hexagonal La2O2S
functional: PBEsol
unit cell volume: 96.32 Å³
number of atoms in the cell: 5
volume per atom: 19.26 Å³

PtB [I4/mmm]
functional: HSE06
volume of the unit cell: 108.4 Å³
number of atoms in the cell: 8

ZnSiN2 [R3m]
functional: SevenNet-l3i5+D3(BJ) (machine-learned potential)
unit cell volume (hexagonal axes): 125.7 Å³
number of atoms in the cell: 12

LuBi2O4Br [P4/mmm, tetragonal]
functional: LDA
unit-cell volume: 128.7 Å³
number of atoms in the cell: 8

HfZrNb2Si2 [I4mm, tetragonal]
functional: r2SCAN
volume of the unit cell: 214.8 Å³
number of formula units Z: 2

ordered Mg0.5Zn0.5In2O4 [F-43m, cubic]
functional: PBEsol
unit cell volume (56 atoms): 715.4 Å³
volume per atom: 12.78 Å³

K7Ag5Sb4O16 [P2, monoclinic]
functional: r2SCAN
unit-cell volume: 494.3 Å³
number of formula units Z: 1

YAuSTe [R-3m, rhombohedral]
functional: HSE06
unit cell volume (hexagonal axes, Z = 6): 608.5 Å³
volume per atom: 25.35 Å³